{"compound": "tetragonal Ta2NiIr", "space_group": "P4/mmm, #123", "method": "r2SCAN", "energy above the convex hull [meV/atom]": 104, "cohesive energy [eV per atom]": 7.34, "total DOS at the Fermi energy [per eV per atom]": 0.71, "bare Sommerfeld coefficient [mJ/(mol K²)]": 6.72, "density [g/cm3]": 17, "formation energy E_f calculated with spin–orbit coupling (SOC) [eV per atom]": -0.424}